First-principles data

crystal	symmetry	method	remark	result
cerium rhodium copper germanide (Ce2RhCuGe4)	Amm2, No. 38	DFT (PBEsol)	-	net magnetic moment per f.u. 0.33 Bohr magnetons
hafnium chromium antimonide (Hf5CrSb2)	I4/mcm, No. 140	DFT (r2SCAN)	-	total magnetic moment 0.00 μB per formula unit
lead ruthenium niobium oxide (PbRu2NbO6)	P4/mmm, No. 123	DFT (r2SCAN)	doubtful; another spin order may be lower	magnetic moment 1.02 μB per formula unit
mercury chromium aluminum oxide (HgCr2Al2O7)	C2/c, No. 15	DFT (r2SCAN)	another spin order may be lower	total magnetic moment 6.0 μB per formula unit
yttrium zinc antimonide (Y2ZnSb4)	I-4m2, No. 119	DFT (r2SCAN)	-	magnetic moment per formula unit 0.00 μB
NiGeSe	Pca21, No. 29	DFT (r2SCAN)	-	magnetic moment 0.00 μB per formula unit
Gd3Ni6Si4P2	Immm	PBE+U	another spin order may be lower	total spin moment 7.14 μB per formula unit
PtNi15	P-6m2	PBEsol+SOC	another spin order may be lower	magnetic moment 9.23 μB/formula unit
inverse perovskite Ti3InC	-	DFT (PBE)	-	total spin moment 0.00 μB/formula unit
In2W3O12	Pbcn	DFT (r2SCAN)	-	magnetic moment per formula unit 0.00 μB
IrTe5	P-3m1	vdW-DF-cx	-	total spin moment per formula unit 0.00 μB
CaCu5-type YCu5	-	DFT (r2SCAN)	-	total spin moment per formula unit 0.00 μB